DFT results

Ir2CoNi (C2/m); PBEsol; density of states within about 0.2 eV of the Fermi energy 1.364 states/eV per atom; average Fermi velocity 3.278 10⁵ m/s; spin polarization near the Fermi level -12.65 %; polycrystalline shear modulus in the Voigt-Reuss-Hill approximation 168.1 GPa; modulus of elasticity (Hill average) 424.1 GPa; highest spin magnetic moment among all atomic sites 1.519 μ_B
AgCu2Al (P-6m2); optB88-vdW; density of states within about 0.2 eV of the Fermi energy 0.210 states/eV per atom; average Fermi velocity 9.807 10⁵ m/s
(10-10) Hf2Mn3Fe surface (P63/mmc), 12.5 Å thick film; PBEsol; density of states within about 0.2 eV of the Fermi energy 1.156 states/eV per atom; spin polarization near the Fermi level 8.29 %; highest spin magnetic moment among all atomic sites 3.051 μ_B
SnZrSe2Te2 (Cm), -1.2% biaxial strain in the (100) plane; rev-vdW-DF2; density of states within about 0.2 eV of the Fermi energy 0.296 states/eV per atom; strain energy 2.403 meV atom⁻¹; mean in-plane normal stress in the tension-positive convention -1.098 GPa
IrCo4Al2 (R3m), same cell size and shape as IrCo4Ni2; PBEsol; density of states within about 0.2 eV of the Fermi energy 0.985 states/eV per atom; spin polarization near the Fermi level -31.92 %; highest spin magnetic moment among all atomic sites 1.501 μ_B
TiPd2Sn (P4/mmm); r2SCAN; density of states within about 0.2 eV of the Fermi energy 0.322 states/eV per atom; average Fermi velocity 5.599 10⁵ m/s; Drude ħω_p (rms average over x, y and z) 4.270 eV; intraband plasma energy for polarisation parallel to the basal plane 4.853 eV; c-axis Drude plasma frequency 2.757 eV; ρ_0λ averaged over transport directions 17.38 10⁻¹⁶ Ω m²
Na2LiNiH6 (Fm-3m); LDA; density of states within about 0.2 eV of the Fermi energy 0.253 states/eV per atom; polycrystalline shear modulus in the Voigt-Reuss-Hill approximation 33.04 GPa; modulus of elasticity (Hill average) 79.60 GPa; C11 92.20 GPa; C12 21.23 GPa; C44 31.51 GPa
LaMo2SiGeC (P4mm); r2SCAN+SOC; density of states within about 0.2 eV of the Fermi energy 0.426 states/eV per atom
Ti3Au (P4/mmm), +1% biaxial strain in the (001) plane; r2SCAN; density of states within about 0.2 eV of the Fermi energy 0.967 states/eV per atom; average Fermi velocity 2.149 10⁵ m/s; strain energy 1.021 meV atom⁻¹; mean in-plane normal stress in the tension-positive convention 0.809 GPa
CaMg2Cu2 (C2/m); MS-B86bl; density of states within about 0.2 eV of the Fermi energy 0.429 states/eV per atom
Ti4NbCo5 (P4/mmm), pressurized to 4 GPa; PBEsol (remark: doubtful); density of states within about 0.2 eV of the Fermi energy 1.000 states/eV per atom; highest spin magnetic moment among all atomic sites 0.685 μ_B
BeCdPb2As4 (I-4), uniaxial [110] strain of -3.6%, laterally clamped; r2SCAN; density of states within about 0.2 eV of the Fermi energy 0.053 states/eV per atom; strain energy 11.26 meV atom⁻¹; applied uniaxial stress (σ > 0 for tension) -3.799 GPa